Q: What does r²SCAN give for PdAg2Zn4 in P2/m?
A: The C11 is 168 GPa, the C12 is 78.6 GPa, the C13 is 87.1 GPa, the C22 is 129 GPa, the C23 is 79.4 GPa and the C33 is 156 GPa.

Task: estimate the r2SCAN shifted to the HSE06 gap result for C1 Ce1 Cl1 N2 in P2_1/m.
Answer: threshold energy for direct absorption of 1 per micrometer 4.29 eV, calculated onset–gap separation (E_onset − E_gap) 0.06 eV, threshold energy for direct absorption of 10 per micrometer 6.11 eV, 589 nm absorption coefficient due to k-conserving transitions 0.00 per μm and ideal solar conversion efficiency of a 0.5 micron thick PV cell without phonon-assisted absorption 0.0 %

Q: What does r2SCAN+rVV10 with HSE06 band edges give for Cl_O in C19H20O in Cmc2_1 (in equilibrium with the host's decomposition products)?
A: The formation energy (EF = Eg/2) is 1.41 eV.

Task: estimate the r²SCAN result for the (Ta_Sn + V_O) complex in rutile tin(IV) oxide.
Answer: metastable (3+/2+) defect level above the top of the valence band 1.26 eV and metastable (2+/+) defect level above the top of the valence band 1.37 eV

Task: estimate the r2SCAN+SOC result for Zn2PbSeS3 in Cm.
Answer: ΔHf -0.56 eV per atom

Task: estimate the r2SCAN+rVV10 result for P2 Sn2 Sr1 in P-3m1.
Answer: reflectivity for light of wavelength 450 nm 45 %, reflectivity for light of wavelength 550 nm 39 %, reflectivity for light of wavelength 633 nm 38 % and reflectivity for light of wavelength 650 nm 38 %

Task: estimate the r²SCAN result for Ni6 Pt1 V1 in P-6m2.
Answer: ΔHf -0.08 eV per atom

Q: What does r²SCAN give for Mg5PdAg4 in P4/mmm?
A: The median phonon energy weighted by contribution to the resistivity at 77 K is 9.2 meV.